Simulation summary

At the r2SCAN level, B2 cobalt monoaluminide (CoAl) shows a hull distance of 0.0 meV/atom, an atomization energy per atom of 4.70 eV atom⁻¹, a density of states at the Fermi level of 0.18 per eV per atom, a γ_band of 0.86 mJ/(mol K²) and a density ρ of 6.27 g cm⁻³. As measured, it has a density of 6.07 g/cm³ (pycnometric).
At the r2SCAN level, cubic Cu₆CeO₈I in Fm3̄m shows a hull distance of 5 meV/atom, an atomization energy per atom of 4.48 eV atom⁻¹, a density of states at the Fermi level of 0.10 per eV per atom, a γ_band of 3.7 mJ/(mol K²), a density ρ of 6.36 g cm⁻³ and a formation energy E_f calculated with spin–orbit coupling (SOC) of -1.271 eV atom⁻¹.
According to r2SCAN, tetragonal WV₅Si₂ in P4̄m2 has a hull distance of 2 meV/atom, an atomization energy per atom of 5.56 eV atom⁻¹, a density of states at the Fermi level of 1.13 per eV per atom, a γ_band of 21.28 mJ/(mol K²), a density ρ of 7.82 g cm⁻³ and a formation energy E_f calculated with spin–orbit coupling (SOC) of -0.471 eV atom⁻¹.
At the r2SCAN level, orthorhombic BiAg₂BaF₈ in Pmn2₁ shows a hull distance of 56 meV/atom, an atomization energy per atom of 3.84 eV atom⁻¹, a density of states at the Fermi level of 0.59 per eV per atom, a γ_band of 16.7 mJ/(mol K²), a density ρ of 6.13 g cm⁻³ and a formation energy E_f calculated with spin–orbit coupling (SOC) of -2.363 eV atom⁻¹.
According to r2SCAN, monoclinic ordered VW₂.₅Mo₂.₅ in C2/m has a hull distance of 12 meV/atom, an atomization energy per atom of 6.51 eV atom⁻¹, a density of states at the Fermi level of 0.44 per eV per atom, a γ_band of 6.18 mJ/(mol K²), a density ρ of 13.55 g cm⁻³ and a formation energy E_f calculated with spin–orbit coupling (SOC) of -0.060 eV atom⁻¹.
According to r2SCAN, tetragonal Fe₂Mn₂Cr₂GeSi in P4̄m2 has a hull distance of 112 meV/atom, an atomization energy per atom of 3.99 eV atom⁻¹, a density of states at the Fermi level of 0.68 per eV per atom, a γ_band of 12.80 mJ/(mol K²) and a density ρ of 6.81 g cm⁻³.
According to r²SCAN+rVV10, tetragonal Zn₃Ba₅ in P4/mmm has a hull distance of 11 meV/atom, an atomization energy per atom of 2.17 eV atom⁻¹, a density of states at the Fermi level of 1.03 per eV per atom, a γ_band of 19.52 mJ/(mol K²) and a density ρ of 4.58 g cm⁻³.
According to r2SCAN, orthorhombic Pd₄GeAs in Pnma has a hull distance of 0.0 meV/atom, an atomization energy per atom of 4.32 eV atom⁻¹, a density of states at the Fermi level of 0.33 per eV per atom, a γ_band of 4.68 mJ/(mol K²) and a density ρ of 10.34 g cm⁻³.
According to r2SCAN, rhombohedral CuPt₂La in R3̄m has a hull distance of 26 meV/atom, an atomization energy per atom of 5.67 eV atom⁻¹, a density of states at the Fermi level of 0.42 per eV per atom, a γ_band of 4.00 mJ/(mol K²), a density ρ of 13.39 g cm⁻³ and a formation energy E_f calculated with spin–orbit coupling (SOC) of -0.856 eV atom⁻¹.
According to r2SCAN, hexagonal GaRh₂Mg₄Si in P6̄m2 has a hull distance of 24 meV/atom, an atomization energy per atom of 3.68 eV atom⁻¹, a density of states at the Fermi level of 0.42 per eV per atom, a γ_band of 7.92 mJ/(mol K²) and a density ρ of 4.85 g cm⁻³.
At the r2SCAN level, DyGa3 in P63/mmc shows a hull distance of 6 meV/atom, a density of states at the Fermi level of 0.21 per eV per atom, a γ_band of 2.00 mJ/(mol K²) and a density ρ of 8.17 g cm⁻³.
At the r2SCAN level, SmNiGe3 in Cmmm shows a hull distance of 0.0 meV/atom, a density of states at the Fermi level of 0.26 per eV per atom, a γ_band of 3.00 mJ/(mol K²) and a density ρ of 7.75 g cm⁻³.